Calculated properties

When monoclinic K2PbCl4 (space group C2/m, No. 12) is calculated with GGA-PBEsol, the crystallographic density Dx is 3.297 g cm⁻³, the ⟨dNN⟩ is 2.944 Å, the lattice parameter along the a axis is 14.10 Å, the unit-cell parameter b is 4.118 Å, the c-axis lattice parameter is 8.682 Å and the cell angle beta (conventional cell) is 121.4 °.